Computed values

Calculations on hexagonal LaAuAs in P6₃/mmc, No. 194 with DFT-r2SCAN yield a Vzz at the As nucleus of -9.77 ×10²¹ V/m², a (Vxx − Vyy)/Vzz at the As site of 0.00, a magnitude of CQ(As) of 73.4 MHz and a highest-frequency As NQR line of 36.7 MHz.